Simulation summary

MACE-MPA-0 (machine-learned potential) predicts that NbPtS₂Se₂ [Imm2, No. 44] has a unit cell volume of 521.4 Å³ and a number of formula units Z of 4.
DFT (r2SCAN) predicts that Li3BaYCd2Sb4 [P21/m] has a cell volume V (22 atoms) of 589.6 Å³.
DFT (r2SCAN) predicts that V₄P₇ [P4̄m2, No. 115] has a unit cell volume of 149.7 Å³ and a number of atoms in the cell of 11.
hybrid DFT (HSE06) gives CdZn2STe2 [Cm] a volume of the unit cell (Z = 2) of 332.9 Å³.
SevenNet-0 (machine-learned potential) predicts that MnRu₂Bi [Fm3̄m, No. 225] has a volume of the conventional unit cell of 259.4 Å³ and a number of formula units Z of 4.
DFT (r2SCAN) gives RbCuFe2O4 [P21] a volume of the unit cell (Z = 2) of 253.1 Å³.
rSCAN gives wurtzite SiGe a unit cell volume of 85.56 Å³ and a number of atoms in the cell of 4.
DFT-PBEsol gives Ti2CoIr3 [R-3m] a unit cell volume (hexagonal axes) of 261.5 Å³ and a number of formula units Z of 3.
r²SCAN+rVV10 gives YZnInTe₃ [Pnma, No. 62] a cell volume of 740.6 Å³ and a number of formula units Z of 4.
AM05 gives Ti2PdAg [Fm-3m] a volume of the conventional unit cell of 256.8 Å³ and a number of atoms in the cell of 16.
DFT (r2SCAN) gives CaAg₂ [P6/mmm, No. 191] a unit cell volume of 69.96 Å³ and a number of atoms in the cell of 3.
rigid-ion Morse (force field) predicts that GeSnO₄ [Pmn2₁, No. 31] has a cell volume V of 127.7 Å³ and a number of formula units Z of 2.
DFT (r2SCAN) gives ZrHf₂S [Cmcm, No. 63] a unit cell volume of 304.1 Å³, a number of formula units Z of 4 and a volume per atom of 19.01 Å³.
DFT-PBEsol predicts that Sc2Pd4ZnIn [R-3m] has a unit cell volume (hexagonal axes, 24 atoms) of 389.9 Å³.
r²SCAN+rVV10 gives 2H-WTe2 [P63/mmc] a unit cell volume (6 atoms) of 155.0 Å³ and a volume per atom of 25.83 Å³.
DFT (r2SCAN) predicts that TiVB₃ [Cmcm, No. 63] has a unit cell volume (Z = 4) of 176.2 Å³.
DFT-PBEsol predicts that CaMgIn [P4/nmm, No. 129] has a unit cell volume (Z = 2) of 162.9 Å³.
hybrid DFT (HSE06) predicts that InGa2AlAs4 [P-42m] has a unit-cell volume of 192.8 Å³ and a number of formula units Z of 1.
hybrid DFT (HSE06) predicts that Ba₂Ti₃O₈ [C2/m, No. 12] has a unit cell volume of 372.5 Å³ and a number of atoms in the cell of 26.
DFT (r2SCAN) predicts that β-CsCoO₂ has a unit cell volume (32 atoms) of 606.1 Å³.
DFT (r2SCAN) gives Ag₂SnSe₃ [Imm2, No. 44] a cell volume (Z = 2) of 334.0 Å³.
SCAN gives PbZrO2Se [P4/mmm] a volume of the unit cell of 94.41 Å³, a number of formula units Z of 1 and a volume per atom of 18.88 Å³.
DFT (LDA) gives corundum-type gallium oxide a conventional cell volume (hexagonal axes, Z = 6) of 290.8 Å³.
r²SCAN+D3 predicts that RbBi2 [Fd-3m] has a cell volume (Z = 8) of 871.4 Å³.